We ran r²SCAN on half-Heusler LuAuSn and found that its nearest-neighbour Au–Sn distance is 2.86 angstrom and its nearest-neighbour Lu–Au distance is 2.86 angstrom.
We ran r2SCAN+rVV10 on Rb3Mg2PaSe6 in C2/m and found that its nearest-neighbour Mg–Se distance is 2.79 angstrom, its nearest-neighbour Pa–Se distance is 2.79 angstrom and its nearest-neighbour Rb–Se distance is 3.38 angstrom.
When V3Ru in Immm is calculated with r²SCAN, the nearest-neighbour V–Ru distance is 2.56 angstrom and the dNN(V–V) is 2.56 angstrom.
When Rb3MnGe2Br9 in P-3m1 is calculated with r2SCAN+U+rVV10, the nearest-neighbour Mn–Br distance is 2.66 angstrom, the nearest-neighbour Ge–Br distance is 2.72 angstrom and the nearest-neighbour Rb–Br distance is 3.79 angstrom.
We ran r2SCAN+rVV10 on Y5SbSe5 in C2/m and found that its nearest-neighbour Y–Se distance is 2.84 angstrom and its nearest-neighbour Y–Sb distance is 2.91 angstrom.
We ran r²SCAN on ThCu4Si3 in P4/mmm and found that its dNN(Si–Si) is 2.39 angstrom, its nearest-neighbour Cu–Si distance is 2.40 angstrom and its nearest-neighbour Th–Si distance is 3.11 angstrom.
We ran r2SCAN+rVV10 on BaSrZnSe3 in Pnma and found that its nearest-neighbour Zn–Se distance is 2.44 angstrom, its nearest-neighbour Sr–Se distance is 3.04 angstrom and its nearest-neighbour Ba–Se distance is 3.28 angstrom.
When Mn3Pd2Pt3 in Cmmm is calculated with r²SCAN, the nearest-neighbour Mn–Pd distance is 2.66 angstrom, the nearest-neighbour Mn–Pt distance is 2.72 angstrom and the dNN(Pt–Pt) is 2.74 angstrom.
When Cu2HfCl6 in C2/c is calculated with r2SCAN+rVV10, the nearest-neighbour Cu–Cl distance is 2.13 angstrom and the nearest-neighbour Hf–Cl distance is 2.31 angstrom.
When VMnCoGe in F-43m is calculated with r²SCAN, the nearest-neighbour Mn–Ge distance is 2.49 angstrom, the nearest-neighbour V–Co distance is 2.49 angstrom and the nearest-neighbour V–Mn distance is 2.49 angstrom.
We ran r²SCAN on antifluorite Mg2Sn in Fm-3m and found that its nearest-neighbour Mg–Sn distance is 2.93 angstrom.
When BaFe4Ti2O11 in C2/c is calculated with r2SCAN+U, the nearest-neighbour Ti–O distance is 1.82 angstrom, the nearest-neighbour Fe–O distance is 1.91 angstrom and the nearest-neighbour Ba–O distance is 2.79 angstrom.